DFT results

SnSi₇ in P3m1 | r2SCAN | DOS near EF (about ±0.2 eV) 0.064 states/eV per atom
wurtzite AlN in P6₃mc | LDA | electron effective mass 0.32 m_e
NbLi₂O₂N in C2/c | HSE06 | calculated Eg^dir 2.21 eV | calculated band gap including spin-orbit coupling 2.19 eV
AlInZn₃Se₆ in R3 | r2SCAN+rVV10 | distance to the convex hull 20 meV per atom | crystal binding energy relative to isolated atoms 3.34 eV/atom | mass density 5.04 g/cm^3